Crystal	Space group	Theory	Result
ScY₃Ca₃Se₈	R-3m	r2SCAN+rVV10	nearest neighbours (Sc–Se) 2.77 Å; nearest neighbours (Y–Se) 2.86 Å; nearest neighbours (Ca–Se) 2.90 Å
MnAu₂Ge	Pmma	DFT (r2SCAN)	nearest neighbours (Au–Ge) 2.63 Å; nearest neighbours (Mn–Ge) 2.72 Å
Ti3Ni4Si4	Immm	DFT (r2SCAN)	nearest neighbours (Ni–Si) 2.25 Å; nearest neighbours (Ti–Si) 2.60 Å
PuU₃K₄O₁₂	Im-3m	r2SCAN+U	nearest neighbours (Pu–O) 2.14 Å; nearest neighbours (U–O) 2.15 Å; nearest neighbours (K–O) 3.04 Å
Zn₃MgY₄	Pmmm	DFT (r2SCAN)	nearest neighbours (Y–Zn) 3.03 Å; nearest neighbours (Y–Mg) 3.14 Å
Al₃Gd₂Ge₄	Cmce	DFT (r2SCAN)	nearest neighbours (Al–Ge) 2.51 Å; nearest neighbours (Gd–Ge) 3.06 Å
Y8P3Te4Se	R-3m	r2SCAN+rVV10	nearest neighbours (Y–P) 2.77 Å; nearest neighbours (Y–Se) 2.88 Å; nearest neighbours (Y–Te) 3.06 Å
Nb5VPt2	P-4m2	DFT (r2SCAN)	nearest neighbours (Nb–V) 2.55 Å; nearest neighbours (Nb–Nb) 2.56 Å; nearest neighbours (Nb–Pt) 2.83 Å
AlGa₂La₅	I4/mcm	DFT (r2SCAN)	nearest neighbours (Ga–Ga) 2.63 Å; nearest neighbours (La–Ga) 3.26 Å; nearest neighbours (La–Al) 3.35 Å
MnGdKS₃	Cmcm	r2SCAN+rVV10	nearest neighbours (Mn–S) 2.34 Å; nearest neighbours (Gd–S) 2.77 Å; nearest neighbours (K–S) 3.22 Å
CuK₂P₄O₁₂	Cc	r2SCAN+U	nearest neighbours (P–O) 1.47 Å; nearest neighbours (Cu–O) 1.95 Å; nearest neighbours (K–O) 2.64 Å
AuPt₄P	C2/c	DFT (r2SCAN)	nearest neighbours (Pt–P) 2.27 Å; nearest neighbours (Pt–Au) 2.81 Å
SrCuAgAs2	P4/nmm	DFT (r2SCAN)	nearest neighbours (Cu–As) 2.52 Å; nearest neighbours (Ag–As) 2.57 Å; nearest neighbours (Sr–As) 3.30 Å
Ti3P-type La₃Ge	-	DFT (r2SCAN)	nearest neighbours (La–Ge) 3.20 Å
Cu4InGa	F-43m	DFT (r2SCAN)	nearest neighbours (Cu–Cu) 2.44 Å; nearest neighbours (Cu–Ga) 2.87 Å; nearest neighbours (Cu–In) 2.87 Å
Cr₂V₄Si₃C₃	C2/c	DFT (r2SCAN)	nearest neighbours (Cr–C) 1.99 Å; nearest neighbours (V–C) 2.02 Å; nearest neighbours (Cr–Si) 2.47 Å